Computed values

* AlB3N3As (space group Cm): r2SCAN unit cell volume (Z = 2) 167.4 Å³
* TaNbW2Se8 (space group P-6m2): r2SCAN+D3(BJ) unit cell volume (12 atoms) 255.6 Å³, volume per atom 21.30 Å³
* Li2HfZn2In (space group I4/mmm): HSE06 volume of the unit cell (24 atoms) 410.7 Å³, volume per atom 17.11 Å³
* VNbI6 (space group P-31m): LDA (remark: doubtful) unit cell volume (8 atoms) 257.6 Å³
* BaCaSn2O6 (space group P4/mmm): SevenNet-0 (machine-learned potential) unit cell volume (10 atoms) 140.5 Å³
* YCaRbTe3 (space group Cmcm): MACE-MPA-0 (machine-learned potential) conventional cell volume (Z = 4) 950.2 Å³, volume per atom 39.59 Å³
* ordered Hg0.5Cd0.5O (space group C2/m): r2SCAN+rVV10 conventional cell volume (8 atoms) 120.3 Å³
* CdZrSeO6 (space group P312): r2SCAN conventional cell volume (Z = 1) 111.5 Å³
* GaNiBa3 (space group P-6m2): r2SCAN+rVV10 volume of the unit cell (5 atoms) 202.0 Å³
* litharge (PbO): vdW-DF-C09 volume of the conventional unit cell 78.71 Å³, number of atoms in the cell 4
* Co6TaGe6 (space group P6/mmm): MACE-MPA-0 (machine-learned potential) cell volume (Z = 1) 169.0 Å³
* CaSnF6 (space group Fm-3m): r2SCAN unit cell volume (32 atoms) 598.4 Å³
* Mn5Ge2Si (space group Cmcm): r2SCAN unit cell volume (32 atoms) 431.7 Å³, volume per atom 13.49 Å³
* YbGeP2 (space group P3m1): PET-OMat-S (machine-learned potential) (remark: doubtful: the cells may differ in a second way, such as a distortion that only some of them made, so their differences needn't come from the stated change) unit cell volume 101.4 Å³, number of formula units Z 1
* IrPtSn4 (space group P4/mmm): r2SCAN cell volume V 131.7 Å³, number of atoms in the cell 6
* LaAuCu4 (space group F-43m): PBEsol conventional cell volume (Z = 4) 369.0 Å³, volume per atom 15.38 Å³